DFT results

La6CuTe5 [C2/m] by r2SCAN+rVV10 → heat of formation -1.54 eV/atom
(100)-oriented YbCeSe3 surface [Cmcm], 6.0 Å thick film by r²SCAN (remark: 4f levels left out) → conduction band minimum below the vacuum level 5.12 eV
CrZn12 [Im-3] by GGA-PBEsol (remark: not the ground state) → bulk modulus K 86 GPa
ordered AlSb0.5As0.5 [P-4m2] by r2SCAN+rVV10 → heat of formation -0.39 eV/atom
C4H8N2O6U [C2/c] by r2SCAN+rVV10 → hole mass 5° off the c-axis 4.7 m_e, hole effective mass m_h* at 5° from the (100) normal 21 m_e
HfCo6Zn5, (010) film, about 12 Å thick ({110} on the underlying cubic axes), with In for the outermost Zn by GGA-PBEsol (remark: doubtful) → spin polarisation of the electronic states near the Fermi level -13.83 %, largest atomic spin magnetic moment 0.095 μ_B
(010)-oriented Ca2Ni3Si5 surface [Ibam], spin polarization neglected by r²SCAN → workfunction 4.03 eV
NdPO4 [P21/c], for T = 300 K by r²SCAN → percentage ratio of third-order to harmonic forces under classical thermal sampling 13, percent 4-phonon contribution to τ⁻¹ of heat-carrying phonons 7, percentage of κ_lat carried by phonon coherences 8
Fe8Co3Pt [I4/mmm] by r²SCAN → bulk modulus K 200 GPa
NaMg5CdInO8 [P-1] by r²SCAN → D_calc 4.99 g cm⁻³, formation energy ΔE_cp relative to the most competing phases 90 meV atom⁻¹, atomization energy per atom 4.64 eV/atom
Ag2Ti4O9 [C2/m], V_O, 4i, frac. coords. 0.48 0 0.14, atomic μ fixed by the host's decomposition phases by r2SCAN with HSE06 band edges → defect formation energy at the valence band maximum (q = +2) 0.16 eV, defect formation energy at the valence band maximum (q = +1) 2.02 eV, defect formation energy at the valence band maximum (q = 0) 3.37 eV, defect formation energy at the valence band maximum (q = -1) 5.96 eV
(11-20)-oriented V4ZnC2S surface [P-6m2], 4.5 Å thick film by LDA (remark: doubtful: it includes the strain energy of another functional's geometry) → E_surf 2.67 J/m²
Fe2IrSi [F-43m] by r²SCAN → interband contribution to ε_2 at 3 eV 10, interband contribution to ε_2 at 5 eV 9.8
Pb0.233La0.767S [Fm-3m], substitutionally disordered alloy by r2SCAN+rVV10 → mean nearest-neighbour Pb–S distance 2.96 Å, mean nearest-neighbour La–S distance 2.95 Å
SrGaAs [Pnma], conduction electrons by r2SCAN + spin-orbit coupling (remark: The undoped crystal's own electrons and holes change the coefficient by 10 μV/K or more up to 10²⁰ per cm³ at 300 K, up to 10²⁰ at 600 K and up to 10²⁰ at 900 K, and the second set's often at heavier doping and lower temperature too. Those values, of which some even have their sign reversed, hang on the overlap, and on giving electrons and holes the same relaxation time. r2SCAN can close a real gap. HSE06 gives these bands no gap) → Seebeck coefficient S at T = 300 K and doping concentration 1e+18 cm⁻³ 36 uV/K, Seebeck coefficient S at T = 300 K and doping concentration 1e+19 cm⁻³ 33 uV/K, Seebeck coefficient S at T = 300 K and doping concentration 1e+20 cm⁻³ -42 uV/K, Seebeck coefficient S at T = 300 K and doping concentration 1e+21 cm⁻³ -35 uV/K
Mn6Zn2CN [P4/mmm] by r2SCAN + spin-orbit coupling → local orbital moment on N for spin quantisation along the c axis -0.003 μ_B, orbital moment μ_L of N for spins parallel to the a axis 0.001 μ_B